Calculated properties

Compound, Symmetry, Theory, ⟨q_Bader⟩(Ag) [e], ⟨q_Bader⟩(Sr) [e], ⟨q_Bader⟩(Sc) [e], ⟨q_Bader⟩(F) [e]
Ag₂F₈ScSr, P1̄, r²SCAN, 1.07, 1.73, 2.26, -0.77